Simulation summary

[r2SCAN+rVV10] Ba2CuHfSe5 (#36): occupation n_5p per Ba atom = 6.0, occupied Ba 5p band center relative to the Fermi level = -12.48 eV, occupation n_3d per Cu atom = 9.6, occupied Cu 3d band center relative to the Fermi level = -2.28 eV, occupation n_5d per Hf atom = 2.6, occupation n_4p per Se atom = 5.0
[DFT (r2SCAN)] ZnIn2Ga (#123): occupation n_4s per Ga atom = 1.4, occupied Ga 4s band center relative to the Fermi level = -4.92 eV, occupation n_4p per Ga atom = 1.7, occupied Ga 4p band center relative to the Fermi level = -3.95 eV
[DFT (r2SCAN)] Sc11Rh4Ga9 (Cmmm): occupation n_3d per Sc atom = 1.8, occupied Sc 3d band center relative to the Fermi level = -2.01 eV, occupation n_4d per Rh atom = 8.4, occupied Rh 4d band center relative to the Fermi level = -2.86 eV, occupation n_4s per Ga atom = 1.2, occupied Ga 4s band center relative to the Fermi level = -6.52 eV
[DFT (r2SCAN)] Ca2NI (#194): occupation n_2p per N atom = 4.9, centroid of the occupied N 2p PDOS (E_VBM = 0) = -0.42 eV, occupation n_5p per I atom = 5.7, centroid of the occupied I 5p PDOS (E_VBM = 0) = -3.01 eV
[r2SCAN+rVV10] K8I3Br4Cl (R-3m): occupation n_3p per Cl atom = 5.8, centroid of the occupied Cl 3p PDOS (E_VBM = 0) = -1.20 eV
[r2SCAN+rVV10] Rb2Gd2Te3S (#156): occupation n_4p per Rb atom = 6.0, centroid of the occupied Rb 4p PDOS (E_VBM = 0) = -11.31 eV, occupation n_5d per Gd atom = 1.8, occupation n_4f per Gd atom = 7.1, centroid of the occupied Gd 4f PDOS (E_VBM = 0) = -5.11 eV, occupation n_5s per Te atom = 1.7
[DFT (r2SCAN)] YSc3Ga2 (Immm): occupation n_4p per Ga atom = 2.8, occupied Ga 4p band center relative to the Fermi level = -1.77 eV
[DFT (r2SCAN)] ScZrGa3 (Cmcm): occupation n_4p per Ga atom = 2.3, occupied Ga 4p band center relative to the Fermi level = -3.27 eV
[DFT (r2SCAN)] Cr2RuRh (#59): occupation n_3d per Cr atom = 4.9, occupied Cr 3d band center relative to the Fermi level = -2.10 eV, occupation n_4d per Ru atom = 7.4, occupied Ru 4d band center relative to the Fermi level = -2.63 eV, occupation n_4d per Rh atom = 8.3, occupied Rh 4d band center relative to the Fermi level = -3.02 eV
[r2SCAN+rVV10] In3Ga2Bi4 (#12): occupation n_6s per Bi atom = 1.7, occupied Bi 6s band center relative to the Fermi level = -10.72 eV, occupation n_6p per Bi atom = 3.1, occupied Bi 6p band center relative to the Fermi level = -2.80 eV
[r2SCAN+rVV10] C10H11BrO2 (#4): occupation n_4p per Br atom = 5.0, centroid of the occupied Br 4p PDOS (E_VBM = 0) = -2.30 eV
[DFT (r2SCAN)] Sr2ScRh4Sn3 (#115): occupation n_5p per Sn atom = 2.9, occupied Sn 5p band center relative to the Fermi level = -2.97 eV
[DFT (r2SCAN)] NiRhPd (#8): occupation n_3d per Ni atom = 8.7, occupied Ni 3d band center relative to the Fermi level = -2.17 eV, occupation n_4d per Rh atom = 8.2, occupied Rh 4d band center relative to the Fermi level = -2.80 eV, occupation n_4d per Pd atom = 9.3, occupied Pd 4d band center relative to the Fermi level = -3.06 eV
[r2SCAN+rVV10] Sn2SbTe (#166): occupation n_5s per Sn atom = 1.7, occupied Sn 5s band center relative to the Fermi level = -6.58 eV, occupation n_5p per Sn atom = 2.2, occupation n_5s per Sb atom = 1.6, occupied Sb 5s band center relative to the Fermi level = -9.22 eV, occupation n_5p per Sb atom = 3.4
[DFT (r2SCAN)] Ti4MoAu3 (#123): occupation n_3d per Ti atom = 2.9, occupied Ti 3d band center relative to the Fermi level = -1.72 eV, occupation n_4d per Mo atom = 5.5, occupied Mo 4d band center relative to the Fermi level = -1.87 eV, occupation n_5d per Au atom = 9.6, occupied Au 5d band center relative to the Fermi level = -5.26 eV
[DFT (r2SCAN)] Fe6Rh5Pt (P2/m): occupation n_3d per Fe atom = 6.4, occupied Fe 3d band center relative to the Fermi level = -3.89 eV, occupation n_4d per Rh atom = 8.4, occupied Rh 4d band center relative to the Fermi level = -3.19 eV, occupation n_5d per Pt atom = 9.0, occupied Pt 5d band center relative to the Fermi level = -4.21 eV
[DFT (r2SCAN)] ScMgPdCu (#216): occupation n_3d per Sc atom = 1.9, occupied Sc 3d band center relative to the Fermi level = -2.14 eV, occupation n_4d per Pd atom = 9.4, occupied Pd 4d band center relative to the Fermi level = -3.48 eV, occupation n_3d per Cu atom = 9.8, occupied Cu 3d band center relative to the Fermi level = -3.17 eV
[DFT (r2SCAN)] Ba5ZnIn4 (#123): occupation n_5p per In atom = 2.6, occupied In 5p band center relative to the Fermi level = -0.97 eV
[DFT (r2SCAN)] Y2Ni6B (#166): occupation n_4d per Y atom = 2.4, occupied Y 4d band center relative to the Fermi level = -3.19 eV, occupation n_3d per Ni atom = 8.9, occupied Ni 3d band center relative to the Fermi level = -2.24 eV, occupation n_2p per B atom = 2.9, occupied B 2p band center relative to the Fermi level = -4.36 eV
[r2SCAN+rVV10] BiInSeS2 (P21/m): occupation n_6s per Bi atom = 1.9, centroid of the occupied Bi 6s PDOS (E_VBM = 0) = -9.96 eV, occupation n_6p per Bi atom = 2.2, occupation n_5s per In atom = 1.0, centroid of the occupied In 5s PDOS (E_VBM = 0) = -5.89 eV, occupation n_5p per In atom = 1.5
[DFT (r2SCAN)] RbEu2F8 (#12): occupation n_4p per Rb atom = 6.0, occupied Rb 4p band center relative to the Fermi level = -6.55 eV, occupation n_5d per Eu atom = 1.0, occupied Eu 5d band center relative to the Fermi level = -2.64 eV, occupation n_4f per Eu atom = 5.9, occupied Eu 4f band center relative to the Fermi level = -1.27 eV
[DFT (r2SCAN)] CaRhAs2 (#63): occupation n_4d per Rh atom = 8.4, occupied Rh 4d band center relative to the Fermi level = -2.95 eV, occupation n_4s per As atom = 1.7, occupied As 4s band center relative to the Fermi level = -11.40 eV, occupation n_4p per As atom = 3.8, occupied As 4p band center relative to the Fermi level = -3.64 eV
[DFT (r2SCAN)] Sr2CuZn3Sn4 (#115): occupation n_5p per Sn atom = 3.6, occupied Sn 5p band center relative to the Fermi level = -2.66 eV
[DFT (r2SCAN)] Sc3PdAu2In3 (P-62m): occupation n_3d per Sc atom = 1.8, occupied Sc 3d band center relative to the Fermi level = -2.06 eV, occupation n_4d per Pd atom = 9.3, occupied Pd 4d band center relative to the Fermi level = -3.57 eV, occupation n_5d per Au atom = 9.5, occupied Au 5d band center relative to the Fermi level = -5.26 eV
[DFT (r2SCAN)] Hf3FePd12 (P4/mmm): occupation n_5d per Hf atom = 2.7, occupied Hf 5d band center relative to the Fermi level = -3.45 eV, occupation n_3d per Fe atom = 6.3, occupied Fe 3d band center relative to the Fermi level = -4.27 eV, occupation n_4d per Pd atom = 9.3, occupied Pd 4d band center relative to the Fermi level = -3.30 eV
[DFT (r2SCAN)] Ni9AlSi2 (#123): occupation n_3d per Ni atom = 8.9, occupied Ni 3d band center relative to the Fermi level = -2.15 eV, occupation n_3p per Al atom = 2.4, occupied Al 3p band center relative to the Fermi level = -4.38 eV, occupation n_3p per Si atom = 3.0, occupied Si 3p band center relative to the Fermi level = -5.10 eV
[r2SCAN+U] Sr3TiMo2O9 (#5): occupation n_3d per Ti atom = 2.0, centroid of the occupied Ti 3d PDOS (E_VBM = 0) = -4.93 eV, occupation n_4d per Mo atom = 3.8, centroid of the occupied Mo 4d PDOS (E_VBM = 0) = -4.40 eV, occupation n_2p per O atom = 5.1, centroid of the occupied O 2p PDOS (E_VBM = 0) = -4.16 eV
[DFT (r2SCAN)] Ba3Ti4Ta4O21 (#15): occupation n_2p per O atom = 5.0, centroid of the occupied O 2p PDOS (E_VBM = 0) = -2.26 eV
[r2SCAN+rVV10] Cs3Y2PuTe6 (C2/m): occupation n_5p per Cs atom = 6.0, centroid of the occupied Cs 5p PDOS (E_VBM = 0) = -9.03 eV, occupation n_4d per Y atom = 1.8, occupation n_6d per Pu atom = 2.1, occupation n_5f per Pu atom = 5.3, centroid of the occupied Pu 5f PDOS (E_VBM = 0) = -0.75 eV
[DFT (r2SCAN)] Sc2IrGa3 (#194): occupation n_3d per Sc atom = 1.8, occupied Sc 3d band center relative to the Fermi level = -2.06 eV, occupation n_5d per Ir atom = 8.0, occupied Ir 5d band center relative to the Fermi level = -3.20 eV, occupation n_4s per Ga atom = 1.0, occupied Ga 4s band center relative to the Fermi level = -7.37 eV
[DFT (r2SCAN)] Ba4NpN5 (#79): occupation n_2p per N atom = 4.2, centroid of the occupied N 2p PDOS (E_VBM = 0) = -1.87 eV
[DFT (r2SCAN)] Ba2GdNbO6 (#225): occupation n_4d per Nb atom = 2.6, centroid of the occupied Nb 4d PDOS (E_VBM = 0) = -3.34 eV, occupation n_2p per O atom = 5.0, centroid of the occupied O 2p PDOS (E_VBM = 0) = -1.77 eV